Calculations on ZrTa3C4 [I4/mmm, no. 139] with HSE yield a conventional cell volume (Z = 2) of 182.4 Å³ and a volume per atom of 11.40 Å³.
With HSE06+D3, we obtain for Sc2TeS2 [P-3m1, no. 164] a unit cell volume of 108.5 Å³ and a number of atoms in the cell of 5.
With r2SCAN+U, we obtain for Zn2CoMnO4 [P3m1, no. 156] a unit cell volume of 97.68 Å³, a number of atoms in the cell of 8 and a volume per atom of 12.21 Å³.
Calculations on Ba2AuO2I [R-3m] with optPBE-vdW yield a cell volume (hexagonal axes) of 528.1 Å³ and a number of atoms in the cell of 18.
With PBE+D3(BJ), we obtain for Nb4S3Se2Te3 [Pm] a volume of the conventional unit cell of 259.8 Å³ and a number of formula units Z of 1.
Calculations on CaPd2GaGe [P4/nmm, no. 129] with GGA-PBEsol yield a unit cell volume (10 atoms) of 182.8 Å³.
With r2SCAN+rVV10, we obtain for C12H7N2O7Pr [Cc, no. 9] a unit cell volume (116 atoms) of 1162 Å³.
With r²SCAN, we obtain for Nb3AlB8 [P6/mmm] a unit cell volume (Z = 1) of 109.1 Å³.
With r2SCAN+rVV10, we obtain for LaBiRuO5 [P2/m, no. 10] a volume of the conventional unit cell (16 atoms) of 221.8 Å³.
Calculations on Li2MgC2O6 [R-3, no. 148] with GGA-PBEsol yield a unit cell volume (hexagonal axes, Z = 3) of 300.1 Å³.
With r²SCAN, we obtain for bcc In a unit cell volume (2 atoms) of 53.28 Å³ and a volume per atom of 26.64 Å³.
With GGA-PBE, we obtain for Ti2TaNi2Al11 [P4mm, no. 99] a conventional cell volume (16 atoms) of 241.3 Å³ and a volume per atom of 15.08 Å³.
With GGA-PBEsol, we obtain for W3Mo [P2/m] a conventional cell volume of 62.43 Å³ and a number of atoms in the cell of 4.
Calculations on Mn4AlSnC2 [P-6m2] with r²SCAN yield a cell volume (Z = 1) of 99.04 Å³.
Calculations on Ta3Al5 [Pmmm, no. 47] with GGA-PBEsol yield a unit cell volume of 128.0 Å³, a number of atoms in the cell of 8 and a volume per atom of 16.00 Å³.
Calculations on ThGa2 [I41/amd] with r²SCAN yield a unit-cell volume of 266.0 Å³ and a number of formula units Z of 4.
Calculations on CuAu-ordered Ga2PAs with GFN1-xTB (tight binding) yield a cell volume of 92.70 Å³ and a number of formula units Z of 1.
Calculations on V3TiC4 [Cmmm, no. 65] with rev-vdW-DF2 yield a unit cell volume (Z = 2) of 146.5 Å³.
Calculations on WPt6Zn [P4/mmm, no. 123] with r²SCAN yield a volume of the conventional unit cell of 120.8 Å³ and a number of atoms in the cell of 8.
With MACE-MPA-0 (machine-learned potential), we obtain for GaSn2Sb [I-42d, no. 122] a cell volume of 523.4 Å³ and a number of formula units Z of 4.
With r²SCAN, we obtain for Pt3Pb3STe5 [Cm, no. 8] a volume of the conventional unit cell of 702.1 Å³ and a number of formula units Z of 2.
With DFT-LDA, we obtain for LiIrSe2 [P-3m1, no. 164] a cell volume V (4 atoms) of 68.37 Å³.
With r2SCAN+rVV10, we obtain for C9H12N4O [P21] a volume of the conventional unit cell of 455.5 Å³, a number of formula units Z of 2 and a volume per atom of 8.760 Å³.
Calculations on YCoAl5 [P4/mmm, no. 123] with AM05 yield a unit cell volume (7 atoms) of 117.8 Å³ and a volume per atom of 16.82 Å³.
With r2SCAN+rVV10, we obtain for Cs2CoPt2Se4 [Fmmm, no. 69] a cell volume V (Z = 4) of 1011 Å³.
Calculations on VWCu2 [P4/nmm, no. 129] with r²SCAN yield a cell volume (Z = 20) of 1045 Å³.
Calculations on Ca2Ag8ZnHg [P-6m2] with PET-MAD-S 1.6 (machine-learned potential) yield a unit cell volume (12 atoms) of 251.1 Å³.
With HSE, we obtain for ZrPdZnIn [Imm2, no. 44] a unit cell volume (8 atoms) of 142.6 Å³.
With SevenNet-0 (machine-learned potential), we obtain for CaNi2As2 [P4/nmm, no. 129] a conventional cell volume of 166.3 Å³ and a number of formula units Z of 2.
With HSE, we obtain for Ga5AlSb4As2 [P3m1, no. 156] a unit cell volume of 328.8 Å³ and a number of formula units Z of 1.
With r2SCAN+rVV10, we obtain for IrPdAs4 [P21/c, no. 14] a volume of the conventional unit cell of 214.0 Å³ and a number of formula units Z of 2.
With r²SCAN, we obtain for V3Fe [Pm-3n] a volume of the conventional unit cell (8 atoms) of 99.60 Å³.